K2TbNpO6 in Fm-3m; r²SCAN; Np–O nearest-neighbor distance 2.01 Å; Tb–O nearest-neighbor distance 2.26 Å; K–O nearest-neighbor distance 3.02 Å
PtPd4La2Ge3 in P-4m2; r²SCAN; Pd–Ge nearest-neighbor distance 2.43 Å; Pd–Pt nearest-neighbor distance 2.67 Å; La–Pd nearest-neighbor distance 3.17 Å
Ca10Si3O24S3F2 in P-6; r²SCAN; S–O nearest-neighbor distance 1.47 Å; Si–O nearest-neighbor distance 1.63 Å; Ca–O nearest-neighbor distance 2.26 Å; Ca–F nearest-neighbor distance 2.28 Å
Mo3CsO9 in C2/m; r²SCAN+U; Mo–O nearest-neighbor distance 1.68 Å; Cs–O nearest-neighbor distance 2.97 Å
In6Ni6Sr in Immm; r²SCAN; NN Ni–Ni separation 2.65 Å; Ni–In nearest-neighbor distance 2.68 Å; Sr–In nearest-neighbor distance 2.99 Å
Ga2Ni3Fe in P-3m1; r²SCAN; Ni–Ga nearest-neighbor distance 2.45 Å; Fe–Ni nearest-neighbor distance 2.48 Å
WMo2 in Cmcm; r²SCAN; NN Mo–Mo separation 2.73 Å; W–Mo nearest-neighbor distance 2.73 Å
Sr2CaLaO4 in P2/m; r²SCAN; Ca–O nearest-neighbor distance 2.46 Å; La–O nearest-neighbor distance 2.49 Å; Sr–O nearest-neighbor distance 2.56 Å
ScLi2K3F9 in P-3m1; r²SCAN; Li–F nearest-neighbor distance 1.95 Å; Sc–F nearest-neighbor distance 2.00 Å; K–F nearest-neighbor distance 2.79 Å
LaAu2GeSi in I4mm; r²SCAN; Ge–Si nearest-neighbor distance 2.42 Å; Au–Si nearest-neighbor distance 2.53 Å; La–Ge nearest-neighbor distance 3.32 Å
Ni5Tb2C3 in P4/mbm; r²SCAN; NN C–C separation 1.36 Å; Ni–C nearest-neighbor distance 1.84 Å; Tb–C nearest-neighbor distance 2.72 Å
YSe2 in P4/nmm; r²SCAN; NN Se–Se separation 2.88 Å; Y–Se nearest-neighbor distance 2.97 Å
ZnAuHfMg in F-43m; r²SCAN; Hf–Au nearest-neighbor distance 2.85 Å; Mg–Au nearest-neighbor distance 2.85 Å; Mg–Zn nearest-neighbor distance 2.85 Å
Sc2BiTe in R-3m; r²SCAN+rVV10; Sc–Bi nearest-neighbor distance 2.95 Å; Sc–Te nearest-neighbor distance 2.97 Å
Tm2Na2B2TeO10 in P21/c; r²SCAN; B–O nearest-neighbor distance 1.35 Å; Te–O nearest-neighbor distance 1.90 Å; Tm–O nearest-neighbor distance 2.16 Å; Na–O nearest-neighbor distance 2.32 Å
GaCoMo in F-43m; r²SCAN; Co–Ga nearest-neighbor distance 2.42 Å; Mo–Co nearest-neighbor distance 2.42 Å
TlRbGeI4 in I4mm; r²SCAN+rVV10; Ge–I nearest-neighbor distance 2.85 Å; Tl–I nearest-neighbor distance 3.33 Å; Rb–I nearest-neighbor distance 3.52 Å
FeCo4Pt3 in Immm; r²SCAN; NN Co–Co separation 2.49 Å; Co–Pt nearest-neighbor distance 2.56 Å; Fe–Pt nearest-neighbor distance 2.65 Å
NpCd2TlO6 in R3; r²SCAN; Np–O nearest-neighbor distance 2.02 Å; Cd–O nearest-neighbor distance 2.24 Å; Tl–O nearest-neighbor distance 2.54 Å
AgC3O2N4H3 in P-1; r²SCAN+rVV10; C–H nearest-neighbor distance 1.08 Å; C–O nearest-neighbor distance 1.25 Å; NN N–N separation 1.29 Å; C–N nearest-neighbor distance 1.32 Å; Ag–O nearest-neighbor distance 2.24 Å
Ni4InSn6 in I-42m; r²SCAN; Ni–Sn nearest-neighbor distance 2.52 Å; In–Sn nearest-neighbor distance 3.11 Å
GaNi2Hf2 in P4/mbm; r²SCAN; NN Ni–Ni separation 2.47 Å; Hf–Ni nearest-neighbor distance 2.57 Å; Ni–Ga nearest-neighbor distance 2.72 Å
Al4NiFe3 in P4/mmm; r²SCAN; Ni–Al nearest-neighbor distance 2.47 Å; Fe–Al nearest-neighbor distance 2.62 Å
Sn4CuNi2 in R-3m; r²SCAN; Ni–Cu nearest-neighbor distance 2.50 Å; Ni–Sn nearest-neighbor distance 2.58 Å